First-principles data

Q: What does r²SCAN give for ZnCuIrTi (I-4m2, tetragonal)?
A: The plasma frequency is 2.77 eV, the rms Fermi velocity is 3.05 ×10⁵ m/s, the resistivity times mean free path is 21.8 ×10⁻¹⁶ Ω m², the lowest plasma frequency is 2.51 eV, the highest plasma frequency is 2.89 eV and the resistivity times mean free path along best axis is 21.6 ×10⁻¹⁶ Ω m².